DFT results

r2SCAN+rVV10 predicts that PbPt₂Te₃ (lead platinum telluride) in No. 164 has a volume of the conventional unit cell of 310.2 Å³ and a number of atoms in the cell of 12.

r2SCAN meta-GGA predicts that Hf2TiN in Immm has a volume of the conventional unit cell of 129.8 Å³, a number of formula units Z of 2 and a volume per atom of 16.23 Å³.

DFT (PBEsol) predicts that ZrTiSe₄ (zirconium titanium selenide) in No. 13 has a volume of the conventional unit cell of 280.2 Å³ and a number of formula units Z of 2.

DFT (PBEsol) gives anti-K2NiF4-type Ca₄Sb₂O a volume of the conventional unit cell of 348.8 Å³ and a number of atoms in the cell of 14.

PET-OMat-S (machine-learned potential) gives Pd₄Te (palladium telluride) in No. 114 a volume of the conventional unit cell of 175.5 Å³ and a number of atoms in the cell of 10.

r2SCAN meta-GGA gives Li₃Ni₇TiO₁₁ (lithium nickel titanium oxide) in No. 1 a volume of the conventional unit cell (Z = 1) of 193.6 Å³ and a volume per atom of 8.800 Å³.

DFT (PBEsol) predicts that Nb₃VCr₂Co₂ intermetallic in No. 25 has a volume of the conventional unit cell (8 atoms) of 107.6 Å³.

DFT (PBEsol) gives Zr₂Zn₂Sn intermetallic in No. 65 a volume of the conventional unit cell of 183.5 Å³ and a number of atoms in the cell of 10.

HSE06 hybrid DFT predicts that BiCuOS in No. 129 has a volume of the conventional unit cell of 128.2 Å³ and a number of atoms in the cell of 8.

HSE06 hybrid DFT predicts that Ca₂TiGeO₆ in No. 146 has a volume of the conventional unit cell (hexagonal axes, 30 atoms) of 354.6 Å³.

rVV10 predicts that CrSb3S8 in R-3m has a volume of the conventional unit cell (hexagonal axes, Z = 3) of 827.3 Å³.

DFT (PBE) gives Cr₃Si (chromium silicide) in No. 223 a volume of the conventional unit cell of 91.90 Å³, a number of formula units Z of 2 and a volume per atom of 11.49 Å³.

PET-OMat-S (machine-learned potential) predicts that AgCuZn₂ intermetallic in No. 119 has a volume of the conventional unit cell (8 atoms) of 117.0 Å³.

DFT (PBEsol) gives KMg4As3 in R-3m a volume of the conventional unit cell (hexagonal axes) of 595.4 Å³ and a number of formula units Z of 3.

DFT (PBEsol) predicts that La₃Pd₃Zn₈ intermetallic in No. 71 has a volume of the conventional unit cell (28 atoms) of 517.7 Å³.

DFT (PBEsol) gives PrCu₉Cd₂ intermetallic in No. 127 a volume of the conventional unit cell of 341.3 Å³, a number of formula units Z of 2 and a volume per atom of 14.22 Å³.

vdW-DF gives HfNbC₂ (hafnium niobium carbide) in No. 123 a volume of the conventional unit cell of 48.88 Å³ and a number of atoms in the cell of 4.

DFT (PBEsol) gives CdZnS2 in R-3m a volume of the conventional unit cell (hexagonal axes, 12 atoms) of 211.7 Å³.

r2SCAN+rVV10 predicts that scheelite-type CaMoO4 in I41/a has a volume of the conventional unit cell (24 atoms) of 306.0 Å³ and a volume per atom of 12.75 Å³.

HSE06 hybrid DFT gives AlTeI in Pbca a volume of the conventional unit cell of 996.0 Å³, a number of atoms in the cell of 24 and a volume per atom of 41.50 Å³.

r2SCAN meta-GGA predicts that NaBa₄Sb₃O₁₂ in No. 229 has a volume of the conventional unit cell (40 atoms) of 572.0 Å³ and a volume per atom of 14.30 Å³.

r2SCAN+rVV10 predicts that LaVOSe₂ in No. 12 has a volume of the conventional unit cell of 383.2 Å³ and a number of atoms in the cell of 20.

PW91 gives ZrHf₃N₄ (zirconium hafnium nitride) in No. 221 a volume of the conventional unit cell of 94.42 Å³, a number of formula units Z of 1 and a volume per atom of 11.80 Å³.

r2SCAN+rVV10 predicts that WSn₃S₆Te₂ in No. 156 has a volume of the conventional unit cell of 280.9 Å³ and a number of formula units Z of 1.

B3LYP gives AuGaSe₂ (gold gallium selenide) in No. 122 a volume of the conventional unit cell (Z = 4) of 418.6 Å³.

r2SCAN+D3(BJ) gives ScSbTe₃ in No. 156 a volume of the conventional unit cell (Z = 1) of 177.0 Å³ and a volume per atom of 35.41 Å³.

r2SCAN meta-GGA predicts that LiBiSe₂ (lithium bismuth selenide) in No. 164 has a volume of the conventional unit cell (4 atoms) of 98.12 Å³.

DFT (PBEsol) gives ordered PbSe₀.₅S₀.₅ in No. 123 a volume of the conventional unit cell of 108.4 Å³ and a number of atoms in the cell of 4.

r2SCAN meta-GGA gives NaCaPO₄ in No. 63 a volume of the conventional unit cell (28 atoms) of 351.4 Å³.

r2SCAN+D3(BJ) gives ZnSnO₂ (zinc tin oxide) in No. 74 a volume of the conventional unit cell (Z = 4) of 264.6 Å³.

r2SCAN meta-GGA gives Zr₂V₂C₃ (zirconium vanadium carbide) in No. 160 a volume of the conventional unit cell (hexagonal axes) of 257.9 Å³, a number of formula units Z of 3 and a volume per atom of 12.28 Å³.

r2SCAN meta-GGA predicts that WSi₈ (tungsten silicide) in No. 139 has a volume of the conventional unit cell of 244.8 Å³ and a number of atoms in the cell of 18.